PET-MAD-S 1.6 (machine-learned potential) predicts that KCdF2Br (P4/mmm) has a formation energy of -2.24 eV per atom.
r2SCAN predicts that TaAs (P-6m2) has a formation energy of -0.64 eV per atom.